First-principles data

r2SCAN+rVV10 shifted to the HSE06 gap run on KTl2PO4 (space group Pmn21) finished: n (E ∥ a, λ = 589 nm) = 2.10, n (E ∥ b, λ = 589 nm) = 2.01, n (E ∥ c, λ = 589 nm) = 2.11
r2SCAN+rVV10 run on YOF(0001)/SiO2(101) (I-42d) stack finished: minimum interfacial distance = 1.63 angstrom